Computed values

With PBEsol, we obtain for Ba<sub>2</sub>PtCuSb<sub>2</sub> [P-6m2] a compression modulus of 58 GPa.